First-principles data

| Formula | Symmetry | System | Functional | Remark | Result | observed |
|---|---|---|---|---|---|---|
| Ca2BiFeO6 | No. 12 | - | r2SCAN+U | has imaginary modes | most imaginary phonon frequency -134 1/cm; maximum phonon wavenumber 680 1/cm; highest long-wavelength LO phonon frequency ω_LO 649 1/cm | - |
| LaH2I | No. 164 | under +5.4% shear between [11-20] and [0001] | HSE06+D3 | - | calculated band-gap energy 3.00 eV | - |
| Sc2RuZn3 | No. 166 | - | DFT (r2SCAN) | - | interband imaginary permittivity ε″ at 0.5 eV 60; interband imaginary permittivity ε″ at 0.75 eV 35; interband imaginary permittivity ε″ at 1 eV 26; interband imaginary permittivity ε″ at 1.25 eV 22; interband imaginary permittivity ε″ at 1.5 eV 22; interband imaginary permittivity ε″ at 2 eV 22 | - |
| TaNiB | No. 63 | at 4 GPa | r2SCAN+rVV10 | - | V/N 10.7 Å³ per atom | - |
| Ba5SrS6 | No. 12 | - | r2SCAN and r2SCAN+rVV10 | - | high-frequency dielectric constant 4.40; ε_ionic 8.01; refractive index 2.10; n_max − n_min 0.001; reflectivity below the band gap 0.126; electronic polarizability 48.3 Å³ per formula unit | - |
| EuOH | No. 166 | -4.5% biaxial strain parallel to (0001) | PET-OMat-S (machine-learned potential) | - | lowest zone-center optical phonon frequency (negative if imaginary) 90.80 1/cm | - |
| Tm2OS2 | No. 14 | - | DFT (r2SCAN) | - | m_h at 11° to [001] 0.53 m_e; m* of holes at 11° from the normal to (100) 2.3 m_e; effective hole mass parallel to b 2.7 m_e | - |
| Ba2ZnF6 | No. 64 | - | DFT (r2SCAN) | - | CBM effective mass 0.62 m_e | - |
| Sr2Ir4AlGe3 | P-4m2 | - | DFT (r2SCAN) | - | Ir–Ge nearest-neighbor distance 2.49 Å; Ir–Al nearest-neighbor distance 2.51 Å; Sr–Ir nearest-neighbor distance 3.25 Å | - |
| Cu2MgSnS4 | No. 121 | Li(Mg) center, growth conditions giving the lowest defect formation energy | r2SCAN with HSE06 band edges | - | formation energy (charge 0, Fermi level at VBM) 0.80 eV; formation energy (charge -1, Fermi level at VBM) 0.91 eV | - |
| Tl3MnSe4 | I-43m | - | r2SCAN+rVV10 | - | absolute value of the spin moment μ_S at the Mn site (SOC included) 2.60 μ_B; spin contribution to the total magnetic moment with SOC 2.00 μB per formula unit | - |
| Rb6OBr4 | No. 167 | - | r2SCAN+rVV10 and r2SCAN | - | most intense Raman peak 120 1/cm; integrated intensity of the strongest Raman line as a percentage of the total 69; scattering efficiency of the most intense Raman band 64 ×10⁻⁹ per cm per sr; spectrally integrated Raman efficiency (all bands) 93 ×10⁻⁹ per cm per sr; mean ε_∞ 2.61 | - |
| CoPtV2Si4 | No. 6 | - | vdW-DF-cx | - | DOS within ~0.2 eV of E_F 0.492 states/eV per atom; spin polarisation of the electronic states near the Fermi level 5.74 %; largest local spin magnetic moment μ_spin 0.260 μ_B | - |
| BaBi2O6(10-11) slab | No. 162 | slab thickness = 3.7 Å | hybrid DFT (HSE06) | - | calculated band-gap energy 2.86 eV | bulk BaBi2O6 (PbSb2O6 type, P-31m): band gap 1.93 eV |
| Cs2MgHg2Te4 | No. 72 | - | r2SCAN+rVV10 | - | ρ_calc 5.87 g/cm3; signed distance to the hull of all other phases (positive above) 6 meV per atom; E_coh 2.48 eV atom⁻¹ | - |
| ZrFePt4 | No. 216 | - | SevenNet-0 (machine-learned potential) | without LO-TO splitting | maximum zone-center phonon frequency (no LO-TO splitting) 267 1/cm | - |